First-principles data

CdGa2SnAs4 (space group I-42m, #121)
functional: HSE06+SOC
σ/τ (undoped, 300 K): 9.2e-06 ×10¹⁸ per Ω m s
σ/τ (undoped, 600 K): 0.0085 ×10¹⁸ per Ω m s
σ/τ (undoped, 900 K): 0.11 ×10¹⁸ per Ω m s

Ta3N5 (space group Cmcm, #63)
functional: r²SCAN+SOC
σ/τ (undoped, 900 K): 0.00043 ×10¹⁸ per Ω m s